Simulation summary

crystal; symmetry; system; functional; remark; result
TiVO4; C2/m; -; r2SCAN+U; -; volume 11.7 Å³ per atom
HfNH; F-43m; -; hybrid DFT (HSE06); -; "calculated least direct gap 3.31 eV; calculated band gap with spin-orbit coupling 3.02 eV; calculated least direct gap with spin-orbit coupling 3.22 eV"
SrPb2Te3; P-3m1; -; hybrid DFT (HSE06); -; lowest optical phonon at the zone centre (negative if imaginary) 38.69 cm⁻¹
Ca2CeAgS4; P2/m; -; hybrid DFT (HSE06); doubtful: it includes the strain energy of another functional's geometry; formation energy -1.93 eV per atom
Sc5Zr4TiCo5Ni5As10; R3m; gap: HSE06, wavelength: 365, period: 100, width: 27, height: 150; r2SCAN with the gap of HSE06, with independent particles; -; "film's refractive index n at 365 nm 4.04; film's extinction coefficient k at 365 nm 2.45"
Ag8Te2S; C2/m; -; DFT (r2SCAN); -; "plasma frequency 2.61 eV; rms Fermi velocity 4.37 ×10⁵ m/s; resistivity times mean free path 34.7 ×10⁻¹⁶ Ω m²; lowest plasma frequency 2.17 eV; highest plasma frequency 3.00 eV; resistivity times mean free path along best axis 29.8 ×10⁻¹⁶ Ω m²"
SrLa2InN; P4/mmm; -; r2SCAN+rVV10; -; "field gradient Vzz (Sr) -10.7 ×10²¹ V/m²; field gradient's asymmetry (Sr) 0.00; quadrupole coupling size (Sr) 79.0 MHz; highest NQR line (Sr) 13.2 MHz; field gradient Vzz (La) -26.9 ×10²¹ V/m²; field gradient's asymmetry (La) 0.11"
Fr4VS4; P4_2/nmc; -; hybrid DFT (HSE06); -; calculated band gap 1.83 eV